Simulation summary

rhombohedral ZnBe3SeTe3 (space group No. 160) by r2SCAN+D3(BJ)-ATM -> unit cell volume (hexagonal axes) 537.9 Å³, number of atoms in the cell 24
rhombohedral IrFe3Si4 (space group No. 146) by DFT (r2SCAN) -> unit cell volume (hexagonal axes, 24 atoms) 278.1 Å³
trigonal PdZnCl6 (space group No. 163) by r2SCAN+rVV10 -> unit cell volume 358.7 Å³, number of atoms in the cell 16
tetragonal TiZnCs2Te4 (space group No. 121) by DFT-PBE -> unit cell volume (16 atoms) 619.2 Å³